1. Y4Sb2PS (space group P2/m, no. 10), 121Sb Mössbauer spectrum: r²SCAN+rVV10 mean isomer shift against InSb 1.55 mm/s
2. Rb3Sb2Br9 (space group P21/c, no. 14), 121Sb Mössbauer spectrum: r²SCAN+rVV10 mean isomer shift against InSb -8.76 mm/s